Calculated properties

Cu₃AuBe₂ intermetallic [C222₁]
functional: r2SCAN
G: 55 GPa
Young's modulus of elasticity: 148 GPa

BaIn2As2 [P63/mmc]
functional: r2SCAN
total magnetic moment per atom: 0.00 Bohr magnetons per atom

WOCl3 [P42/mnm]
functional: r²SCAN+rVV10
density: 4.70 g/cm³
energy above the convex hull of competing phases: -21 meV atom⁻¹
cohesive energy per atom: 4.52 eV atom⁻¹

Y₂CuTiO₆ (yttrium copper titanium oxide) [P2₁/c], element: Cu
functional: PBEsol+U+V
mean linear-response U: 9.43 eV
metal–ligand Hubbard ⟨V⟩ (LR): 0.84 eV
PBEsol+U+V d-orbital weight at the VBM: 12 %